Simulation summary

Compound  Symmetry  Case  Functional  Work function [eV]
ZrNbC2  P63/mmc  (10-11) surface  r²SCAN  3.68
VReBe₄  F4̄3m, cubic  (110) facet  r²SCAN  4.83
LuAgPb  P6̄2m, hexagonal  (112̄1) facet, top layer half a layer of AgPb, then 2 Pb  r²SCAN  4.23
Sc₄ZrRh₅  P4/mmm, tetragonal  (101) facet, slab thickness = 12.4 Å  HSE06  3.39